First-principles data

Hf3TaS2Te3Se3 (Pm, monoclinic); HSE06+D3(BJ); volume of the unit cell (12 atoms): 286.7 Å³
ZnSiN2 (zinc silicon nitride) (R3m, rhombohedral); PBE+D4; volume of the unit cell (hexagonal axes, Z = 3): 126.7 Å³; volume per atom: 10.56 Å³
Cd6Te4SSe (Cm); DFT (PBEsol); volume of the unit cell (24 atoms): 752.0 Å³
AlInPAs (Pm, monoclinic); DFT (PBE); volume of the unit cell (8 atoms): 198.2 Å³
ordered Hf0.5Ti0.5Ge (Cmmm, orthorhombic); PET-MAD-S 1.6 (machine-learned potential); volume of the unit cell: 137.2 Å³; number of atoms in the cell: 8
KNbS3 (Amm2, orthorhombic); DFT-LDA; volume of the unit cell: 219.8 Å³; number of atoms in the cell: 10; volume per atom: 21.98 Å³
Al5P3As2 (R3m); PET-OMat-S+D3(BJ) (machine-learned potential); volume of the unit cell (hexagonal axes): 636.6 Å³; number of atoms in the cell: 30; volume per atom: 21.22 Å³
Cu2SiSe3 (Imm2, orthorhombic); r²SCAN+D3(BJ)-ATM; volume of the unit cell (12 atoms): 245.3 Å³
Rh2NiInB (P4/mmm, tetragonal); r2SCAN meta-GGA; volume of the unit cell (Z = 1): 65.62 Å³
RbLiCdO2 (C2/m, monoclinic); r2SCAN meta-GGA; volume of the unit cell (Z = 4): 324.6 Å³
Ni3PdGeSi3 (Pm, monoclinic); DFT (PBE); volume of the unit cell (8 atoms): 107.4 Å³
NiVF4 (I-4m2); r²SCAN+U; volume of the unit cell (12 atoms): 155.2 Å³
CaY6Li (P-6m2, hexagonal); r2SCAN meta-GGA; volume of the unit cell: 263.2 Å³; number of formula units Z: 1
TaRuO4 (P21/c, monoclinic); DFT (PBEsol); volume of the unit cell (Z = 2): 120.7 Å³
Ti2O(PO4)2 (P-1, triclinic); r2SCAN meta-GGA; volume of the unit cell (26 atoms): 397.0 Å³
YZr2B6 (P6/mmm, hexagonal); MACE-MPA-0 (machine-learned potential); volume of the unit cell: 98.23 Å³; number of formula units Z: 1
Li5InO4 (P2/m, monoclinic); r2SCAN meta-GGA; volume of the unit cell (10 atoms): 91.22 Å³
CsRe3S4Br2 (P21/c); r²SCAN+rVV10; volume of the unit cell (40 atoms): 1047 Å³
Mg4HgCd2ZnSb16 (I222, orthorhombic); r²SCAN+rVV10; volume of the unit cell: 1470 Å³; number of atoms in the cell: 48
Bi4O4TeSe (Cmmm, orthorhombic); MACE-MPA-0 (machine-learned potential); volume of the unit cell (Z = 2): 397.0 Å³
MgSbTe2Br (C2/m, monoclinic); DFT-LDA; volume of the unit cell (20 atoms): 595.6 Å³
SmGa3Al (I-4m2); r2SCAN meta-GGA; volume of the unit cell: 193.5 Å³; number of formula units Z: 2; volume per atom: 19.35 Å³
Ge4S7O (P1, triclinic); DFT (PBEsol); volume of the unit cell (12 atoms): 269.2 Å³
LiAlW2O8 (P2, monoclinic); r2SCAN meta-GGA; volume of the unit cell: 320.9 Å³; number of atoms in the cell: 24; volume per atom: 13.37 Å³
Pb4C3Ge (P-4m2, tetragonal); r2SCAN meta-GGA; volume of the unit cell: 174.3 Å³; number of formula units Z: 1
AlMo (Cmmm); r2SCAN meta-GGA; volume of the unit cell (12 atoms): 187.3 Å³
Zn3Te2I2 (Pmn21, orthorhombic); r²SCAN+D4; volume of the unit cell: 449.7 Å³; number of formula units Z: 2; volume per atom: 32.12 Å³
Cs2BaSn2Te4 (C2/m); optB88-vdW; volume of the unit cell: 779.3 Å³; number of atoms in the cell: 18
K2PuCl6 (P-3m1, trigonal); PET-OMat-S (machine-learned potential); volume of the unit cell: 280.5 Å³; number of atoms in the cell: 9; volume per atom: 31.16 Å³
Sc2Fe3Si (R-3m, rhombohedral); r2SCAN meta-GGA; volume of the unit cell (hexagonal axes, 18 atoms): 261.0 Å³
Sr3Sn2Ge2 (Immm, orthorhombic); r2SCAN meta-GGA; volume of the unit cell: 431.1 Å³; number of atoms in the cell: 14; volume per atom: 30.79 Å³
PtBiS (P213, cubic); r2SCAN meta-GGA; volume of the unit cell: 256.6 Å³; number of atoms in the cell: 12; volume per atom: 21.38 Å³